DFT results

crystal & space group & system & functional & remark & result \\
\hline
Au6In2Sn & C2/m & - & DFT-PBEsol & - & density of states within about 0.2 eV of the Fermi level 0.314 states/eV per atom \\
c-Zr3N4 & I-43d, #220 & V_N defect & DFT-HSE06 & further charges may be stable & transition level above valence band (+3/+2) 0.65 eV; transition level below conduction band (+3/+2) 0.92 eV; transition level above valence band (+2/+1) 0.88 eV; transition level below conduction band (+2/+1) 0.68 eV; transition level above valence band (+1/0) 1.56 eV; transition level below conduction band (+1/0) 0.00 eV \\
Sc2VO4(AsO4) & I-4m2 & - & DFT-HSE06 & - & calculated band gap 4.77 eV \\
Ba4SbTe2 & I4_1/amd, #141 & - & r²SCAN+rVV10 & - & electrons per atom (filled shells, Te 5s) 1.9; band centre from the Fermi level (filled shells, Te 5s) -11.55 eV; electrons per atom (filled shells, Te 5p) 5.4; band centre from the Fermi level (filled shells, Te 5p) -3.34 eV \\